DFT results

Compound, Symmetry, Theory, Remark, Energy of mixing from YZr2Rh3 and YZr2Pt3 in the P4/mmm structure [meV/atom]
YZr2Rh2Pt, I4/mmm, rev-vdW-DF2, doubtful: it includes the strain energy of another functional's geometry, -2.785